First-principles data

Task: estimate the r2SCAN result for PaRu₂Al [P4/mmm, no. 123].
Answer: cell volume 66.84 Å³ and number of formula units Z 1

Task: estimate the PBEsol+D3(BJ) result for Ca₂InSbO₆ [R3, no. 146].
Answer: cell volume (hexagonal axes, 30 atoms) 384.5 Å³ and volume per atom 12.82 Å³

Q: What does r2SCAN give for Li₂YInO₄ [I-4m2, no. 119]?
A: The cell volume is 187.2 Å³ and the number of formula units Z is 2.

Task: estimate the r2SCAN result for CoCu₅ [Cmmm, no. 65].
Answer: cell volume (Z = 2) 138.0 Å³

Task: estimate the r2SCAN result for RePt [P-6m2, no. 187].
Answer: cell volume (2 atoms) 29.62 Å³ and volume per atom 14.81 Å³

Task: estimate the r²SCAN+rVV10 result for NbSnSSe₃ [P3m1, no. 156].
Answer: cell volume 138.5 Å³ and number of atoms in the cell 6

Q: What does r2SCAN give for YIrGa₃ [Pnma, no. 62]?
A: The cell volume (Z = 4) is 372.8 Å³ and the volume per atom is 18.64 Å³.

Q: What does SCAN give for RhSi [P21/c]?
A: The cell volume (8 atoms) is 103.1 Å³.

Task: estimate the PBEsol result for Pb₂Sn₂S₃Se [R-3m, no. 166].
Answer: cell volume (hexagonal axes) 607.8 Å³ and number of formula units Z 3

Task: estimate the PET-OMAD-S+D3(BJ) (machine-learned potential) result for zinc telluride [F-43m, no. 216].
Answer: cell volume 215.8 Å³, number of atoms in the cell 8 and volume per atom 26.98 Å³

Task: estimate the r²SCAN+U result for Mn₅Ti(PO₄)₆ [P2₁, no. 4].
Answer: cell volume (Z = 2) 845.3 Å³

Task: estimate the r2SCAN result for Mg₂Ga [P6₃/mmc, no. 194].
Answer: cell volume (Z = 2) 121.6 Å³

Task: estimate the revPBE result for gadolinium monosilicide [Pnma, no. 62].
Answer: cell volume (Z = 4) 181.9 Å³

Q: What does HSE06 give for LiAu₂Cl₃ [C222₁, no. 20]?
A: The cell volume is 655.2 Å³ and the number of atoms in the cell is 24.

Task: estimate the r2SCAN result for ThHf₂Co₉ [R-3m, no. 166].
Answer: cell volume (hexagonal axes, 36 atoms) 497.2 Å³

Q: What does MACE-MPA-0 (machine-learned potential) give for cadmium metaniobate [P-31m, no. 162]?
A: The cell volume (Z = 1) is 121.4 Å³ and the volume per atom is 13.49 Å³.

Task: estimate the r2SCAN result for VCo4Ni [C2/m] (remark: doubtful).
Answer: cell volume 131.9 Å³ and number of formula units Z 2

Q: What does r2SCAN give for Nb₃Re₂N₆ [P-6m2, no. 187]?
A: The cell volume (11 atoms) is 113.6 Å³.

Task: estimate the PBEsol result for SrGeO3 [Pm-3m].
Answer: cell volume 55.00 Å³ and number of atoms in the cell 5

Task: estimate the OFR2 result for TaAu3 [Pmmn].
Answer: cell volume 135.8 Å³ and number of atoms in the cell 8

Q: What does r2SCAN give for Ce₃Si₆N₁₁ [P4bm, no. 100]?
A: The cell volume is 498.4 Å³ and the number of atoms in the cell is 40.

Task: estimate the PBEsol result for wurtzite indium(III) phosphide.
Answer: cell volume 101.3 Å³ and number of formula units Z 2

Q: What does r2SCAN give for Gd3CsNa2S6 [C2/m]?
A: The cell volume (Z = 2) is 633.9 Å³ and the volume per atom is 26.41 Å³.

Task: estimate the r2SCAN result for Ba₂MgTaO₆ [Fm-3m, no. 225].
Answer: cell volume 551.2 Å³, number of formula units Z 4 and volume per atom 13.78 Å³